tetragonal V5Al4 in I4/mmm, No. 139; DFT (r2SCAN) (remark: metallic, and in good metals electrons carry most of the heat); B/G 1.59; vl 7.10 km s⁻¹; speed of sound (transverse waves) 4.15 km s⁻¹; average sound velocity 4.60 km s⁻¹; Debye characteristic temperature 566 K; amorphous limit of the lattice thermal conductivity 1.5 W/m·K
trigonal Ca2Bi2Se5 in P-3m1, No. 164, Se interstitial; r2SCAN+rVV10 with HSE06 band edges; zero-phonon energy for electron capture at a centre of charge +2 0.83 eV; reorganisation energy λ for electron capture by a centre of charge +2 0.76 eV
LaPtGe3 in I4mm, (100) surface, 9.0 Å film; r2SCAN+SOC (remark: doubtful); DOS within ~0.2 eV of EF 0.289 states/eV per atom
ScSe contact on SiGe(110); r2SCAN with HSE06 band edges (remark: this method failed its lab check); n-type barrier height 0.75 eV; p-type barrier height 0.29 eV
(10-10)-oriented trigonal Pb3Sn3S2Se4 surface in P-3m1, No. 164, d_slab = 10.9 Å; hybrid DFT (HSE06); surface electron affinity 3.96 eV
orthorhombic In5P3S3 in Pmm2, No. 25, at 600 kelvin; r2SCAN+rVV10; cubic-to-harmonic force ratio in percent at classical thermal displacements 26; four-phonon scattering as a percentage of all scattering of heat-carrying phonons 38; coherence contribution to lattice thermal conductivity in percent 6
rhombohedral FrRa2Zn2F9 in R3m, No. 160; r2SCAN shifted to the HSE06 gap+SOC; absorption threshold for vertical transitions at α = 1 μm⁻¹ 7.36 eV; theoretical onset energy in excess of the band gap Eg 0.55 eV; absorption threshold for vertical transitions at α = 10 μm⁻¹ 8.51 eV; direct optical absorption coefficient α at λ = 589 nm 0.00 per μm; limiting efficiency of a 0.5-micrometre-thick solar cell based on the direct absorption spectrum 0.0 %
hexagonal LiTaO2 in P6_3/mmc, No. 194, free carriers (electrons); HSE06+SOC; max. power factor/τ (T = 300 K) 12 ×10¹⁰ W/(m K² s); max. power factor/τ (T = 600 K) 29 ×10¹⁰ W/(m K² s); max. power factor/τ (T = 900 K) 45 ×10¹⁰ W/(m K² s)